First-principles data

Task: estimate the r²SCAN+U result for the magnesium iron aluminum oxide Mg14FeAlO16 [Pmmm].
Answer: C11 306 GPa, C12 102 GPa, C13 98.4 GPa, C22 299 GPa, C23 98.3 GPa and C33 304 GPa

Q: What does rVV10 give for C28H14Cl2N4 [P-1] (biaxially strained by +0.75% in the (001) plane) (remark: doubtful: the gap is so narrow that the bands may be crossed or inverted)?
A: The computed Eg (direct) is 0.095 eV.

Task: estimate the WC result for the cesium yttrium thallium sulfide CsY2TlS4 [P-6m2].
Answer: volume per atom 26 Å3/atom

Q: What does DFT-r2SCAN give for the iridium aluminum fluoride IrAlF6 [R-3]?
A: The volume per atom is 11 Å3/atom.